formula, space group, functional, remark, result
Fe2Zn2OTe3, C222, HSE06 hybrid DFT, doubtful: it relaxed to a cell whose proportions differ from the given one's by over 8%, magnetic moment 0.00 μB per formula unit
TiFeH2, "Cmmm, no. 65", DFT (PBE), -, net moment per formula unit 0.00 μB